Simulation summary

hexagonal UPtSn (P-62m) by r2SCAN -> cell volume (9 atoms) 203.8 Å³
Rh2GaAl (Fm-3m) by r2SCAN -> unit-cell volume 213.6 Å³, number of formula units Z 4